formula, space group, method, remark, result
V2AuC, No. 166, DFT-r2SCAN, -, density of states at the Fermi energy 0.55 per eV per atom
3R-WSe2, R3m, r²SCAN+SOC, "The undoped crystal's own electrons and holes change the coefficient by 10 μV/K or more up to 10¹⁸ per cm³ at 900 K, and the second set's often at heavier doping and lower temperature too. Those values hang on the gap, and on giving electrons and holes the same relaxation time. r2SCAN usually makes a gap too narrow. HSE06 gives these bands a gap of 1.36 eV", undoped Seebeck coefficient at 600 K in the density-of-states scattering model -28 μV K⁻¹; undoped Seebeck coefficient at 900 K in the density-of-states scattering model 26 μV K⁻¹
ordered Ni2Sn0.5Si0.5O4, No. 216, DFT-PBEsol, -, lowest optical phonon frequency at Γ (imaginary shown as negative) 138.2 cm-1
Cs2InCrCl6, Fm-3m, r²SCAN+U+rVV10 shifted to the HSE06 gap, -, "linear absorption coefficient (direct transitions, 589 nm) 38 per μm; ideal solar cell efficiency η (thickness L = 0.5 μm, direct absorption) 27.8 %"